Ba₄Li₃AgHf₂S₁₀ (P1, #1) by PET-OMat-S+D3(BJ) (machine-learned potential) => unit-cell volume 459.7 Å³, number of formula units Z 1
BiTh₃Se₄Br (Pm, #6) by HSEsol => unit-cell volume (9 atoms) 233.5 Å³, volume per atom 25.94 Å³
BaAg₁₂ (I4/mmm, #139) by r²SCAN => unit-cell volume 515.8 Å³, number of formula units Z 2
hexagonal close-packed aluminium by PET-OMat-S (machine-learned potential) => unit-cell volume (2 atoms) 33.02 Å³
InGa₂AlP₄ (Cm, #8) by PET-OMat-S (machine-learned potential) => unit-cell volume (16 atoms) 355.3 Å³, volume per atom 22.20 Å³
MgHfAs₂ (Fd3̄m, #227) by r²SCAN => unit-cell volume (64 atoms) 1306 Å³
Mg₅HgS₂Te₄ (P3m1, #156) by r²SCAN => unit-cell volume (12 atoms) 361.2 Å³, volume per atom 30.10 Å³
Mn₇O₁₂ (C2/m, #12) by r2SCAN+U => unit-cell volume (Z = 2) 434.7 Å³
Zr₂Mo₃Ir (R3̄m, #166) by HSE06 => unit-cell volume (hexagonal axes) 315.8 Å³, number of atoms in the cell 18
Fe₆Co (C2/m, #12) by r²SCAN => unit-cell volume (Z = 2) 162.3 Å³
K₂PtAs₂ (Cmcm, #63) by GGA-PBE => unit-cell volume (20 atoms) 582.6 Å³
Cs₄Mg₃Cl₁₀ (Cmce, #64) by r2SCAN+rVV10 => unit-cell volume (Z = 4) 1985 Å³
Tl3Ga3Se5Te (Cm) by r2SCAN+D4 => unit-cell volume (24 atoms) 693.1 Å³, volume per atom 28.88 Å³
Cu₃Ge₂Si₃P₆ (I4̄3m, #217) by r²SCAN => unit-cell volume (56 atoms) 954.8 Å³, volume per atom 17.05 Å³
CdBrCl (Pmm2) by SevenNet-l3i5+D3(BJ) (machine-learned potential) => unit-cell volume (3 atoms) 92.78 Å³
V₂In (I4/mmm, #139) by vdW-DF-cx => unit-cell volume 94.96 Å³, number of formula units Z 2, volume per atom 15.83 Å³
cubic barium dichloride (Fm3̄m, #225) by GGA-PBEsol => unit-cell volume (12 atoms) 383.6 Å³
MgCl₂ (magnesium dichloride) (Pnnm, #58) by SevenNet-0 (machine-learned potential) => unit-cell volume (Z = 2) 135.5 Å³, volume per atom 22.59 Å³
TlIF₆ (R3̄m, #166) by r²SCAN => unit-cell volume (hexagonal axes) 424.6 Å³, number of atoms in the cell 24, volume per atom 17.69 Å³
Cu₄Zn₃Ge (Im3̄m, #229) by r²SCAN => unit-cell volume 204.3 Å³, number of atoms in the cell 16, volume per atom 12.77 Å³
BeCd₃TeS₃ (Amm2, #38) by BEEF-vdW => unit-cell volume 408.5 Å³, number of formula units Z 2, volume per atom 25.53 Å³
B-tantalum(V) oxide (C2/c, #15) by MACE-MPA-0 (machine-learned potential) => unit-cell volume (28 atoms) 346.3 Å³, volume per atom 12.37 Å³
TaFe3Co8Ga4 (P4/mmm) by r²SCAN => unit-cell volume (Z = 1) 191.0 Å³
Li2Al2SeSCl4 (P2/c) by r2SCAN+rVV10 => unit-cell volume (Z = 2) 458.2 Å³
Pb2FeMoO6 (Fm-3m) by GGA-PBEsol => unit-cell volume 496.1 Å³, number of formula units Z 4
SrO (strontia) (Pm3̄m, #221) by r2SCAN+SOC => unit-cell volume (2 atoms) 29.87 Å³
PtCuAl₂ (I4̄m2, #119) by r²SCAN => unit-cell volume 109.5 Å³, number of formula units Z 2
La4AlN3 (P4mm) by r²SCAN => unit-cell volume 333.6 Å³, number of formula units Z 2
KNaAsH (P3m1, #156) by r²SCAN => unit-cell volume 98.73 Å³, number of atoms in the cell 4
LiAlSnTe₄ (I4̄, #82) by r2SCAN+rVV10 => unit-cell volume (Z = 2) 462.4 Å³
Ge₄Te₃S (Pm3̄m, #221) by GGA-PBE => unit-cell volume 205.0 Å³, number of formula units Z 1
Ra₂BiCuSe₄ (Cmc2₁, #36) by r2SCAN+rVV10 => unit-cell volume (Z = 4) 977.0 Å³